Computed values

| crystal | symmetry | theory | elastic compliance sum S11 + S12 at 0 K [1/TPa] | 0 K compliance matrix element S13 [1/TPa] | 0 K compliance matrix element S33 [1/TPa] |
|---|---|---|---|---|---|
| Ti4O5 | I4/m | r²SCAN+U | 2.54 | -0.48 | 2.59 |